MACE-MPA-0 (machine-learned potential) predicts that MgCu2SiS2TeSe (Cm) has a unit-cell volume (16 atoms) of 351.8 Å³ and a volume per atom of 21.99 Å³.

Stillinger-Weber (force field) gives Cd$_{5}$SeTe$_{4}$ (No. 119) a unit-cell volume of 653.2 Å³ and a number of formula units Z of 2.